Computed values

[DFT-PBEsol] PtPdGeSi (#6): cell volume V = 122.9 Å³, number of formula units Z = 2
[DFT-HSE06] Sr3Au2Pb4 (C2/m): cell volume V (Z = 2) = 553.8 Å³
[DFT-r2SCAN] YMnPd (C2/m): cell volume V (Z = 4) = 248.5 Å³
[rVV10] GeSnSe2Te (R3m): cell volume V (hexagonal axes, 15 atoms) = 414.5 Å³